DFT results

YCuOSe in P4/nmm, (001)-oriented surface / the study of adsorption in HSE06 (starting from r2SCAN+rVV10's structures) / adsorption energy of CO by HSE06 -0.53 eV